DFT results

Crystal  Case  Method  Longest O bond length in the first coordination shell [Å]  (010) out-of-plane strain [%]
brannerite-type zinc metavanadate  -1.5% (010) biaxial strain  r²SCAN  1.851  1.078